DFT results

Q: What does HSE06 give for Cs2InGaH4 (Pmma)?
A: The calculated Eg is 0.95 eV.

Q: What does PBEsol give for ordered Na0.5Li0.5CuO2 (P-1)?
A: The calculated Eg is 0.39 eV.